{"formula": "TbS2 (terbium disulfide)", "sg": "P4/nmm", "xc": "r2SCAN meta-GGA", "hyperbolic window width [eV]": 1.95, "⟨ε2^inter⟩ (800–2500 nm)": 1.1}
{"formula": "Cs8K8Pb15RuCl48", "sg": "P-1", "xc": "r²SCAN+rVV10", "volume per atom [Å³/atom]": 32.0}
{"formula": "Cs2PdF3Br", "sg": "Amm2", "case": "-1.5% biaxial strain in the (001) plane", "xc": "HSE06 hybrid DFT", "volume per atom [Å³/atom]": 27.0}
{"formula": "CsCu4Se3", "sg": "P4/mmm", "xc": "r2SCAN meta-GGA", "electric field gradient (EFG) Vzz at cesium nuclei [×10²¹ V/m²]": -6.46, "Cs quadrupolar asymmetry parameter ηQ": 0.00, "abs(CQ) for Cs [MHz]": 0.536, "highest ν_NQR(Cs) [MHz]": 0.115, "electric field gradient (EFG) Vzz at copper nuclei [×10²¹ V/m²]": -3.61, "Cu quadrupolar asymmetry parameter ηQ": 0.22}
{"formula": "KAlSiS4", "sg": "I-4", "xc": "r²SCAN+rVV10", "K 3p orbital occupancy per atom": 6.0, "centre of gravity of the occupied K 3p states with respect to the top of the valence band [eV]": -11.69, "Al 3p orbital occupancy per atom": 1.6, "Si 3p orbital occupancy per atom": 2.2, "S 3p orbital occupancy per atom": 4.8, "centre of gravity of the occupied S 3p states with respect to the top of the valence band [eV]": -1.58}
{"formula": "Ta2.5V2.5Ge3", "sg": "I4/mcm", "case": "disordered solid solution", "xc": "r2SCAN meta-GGA", "mixing energy [meV atom⁻¹]": 28.2, "regular-solution interaction parameter [eV per shared site]": 0.180, "net spin magnetic moment per atom [μB per atom]": 0.00, "density [g cm⁻³]": 10.87, "volume expansion relative to Vegard's rule [%]": 0.8}
{"formula": "EuAu", "sg": "Cmcm", "xc": "r2SCAN meta-GGA", "total magnetic moment per atom [μB per atom]": 3.64}
{"formula": "K2NaCrF6", "sg": "Fm-3m", "xc": "r²SCAN+U and HSE06", "remark": "has imaginary modes", "largest ωLO among the polar modes [cm-1]": 615}